Formula; Space group; Method; Remark; Result
AuBiCl4; Cmmm; PBE+D3(BJ); -; "cell volume 345.2 Å³; number of atoms in the cell 12; volume per atom 28.77 Å³"
Cr3Au; Cmmm, #65; SevenNet-0 (machine-learned potential); not the ground state; cell volume (Z = 2) 105.0 Å³